Calculated properties

| Compound | Theory | Result |
|---|---|---|
| lithium–oxygen pair in a film of Al<sub>4</sub>Ga<sub>14</sub>In<sub>18</sub>N<sub>36</sub> that is 10 nm thick | HSE06 with charge correction | trap energy measured from the top of the valence band 0.7924 eV |
| Sr-doped Ga<sub>17</sub>In<sub>19</sub>N<sub>36</sub> layer with a thickness of 10 nm | VASP (PBE) | trap energy measured from the top of the valence band 0.4096 eV; common logarithm of the Shockley–Read–Hall recombination lifetime -4.28 s; log10 of the internal quantum efficiency (IQE) at 10 A/cm² 1.90 % |
| C–Si in Al27Ga9N36 | VASP (PBE+U) | trap energy measured from the top of the valence band 0.7632 eV; hole capture barrier height 0.0468 eV; temperature of the DLTS peak 387 K; electron capture coefficient (radiative) 3.09 10⁻¹³ cm³/s |
| barium–oxygen pair in a film of Ga<sub>20</sub>In<sub>16</sub>N<sub>36</sub> that is 10 nm thick | VASP (PBE+U) | trap energy measured from the top of the valence band 0.5839 eV; log10 of the internal quantum efficiency (IQE) at 10 A/cm² 1.89 % |
| Ba-doped Al<sub>9</sub>Ga<sub>11</sub>In<sub>16</sub>N<sub>36</sub> layer with a thickness of 30 nm | VASP (PBE+U) | trap energy measured from the top of the valence band 1.109 eV; energy barrier for electron capture 0.203 eV; common logarithm of the Shockley–Read–Hall recombination lifetime -7.41 s |